DFT results

formula & space group & functional & result \\
\hline
NbV2Si6 & C222, #21 & PET-OMAD-S (machine-learned potential) & volume of the conventional unit cell 236.5 Å³; number of formula units Z 2 \\
Si2CGe & P3m1, #156 & DFT (PBE) & volume of the conventional unit cell (4 atoms) 62.34 Å³ \\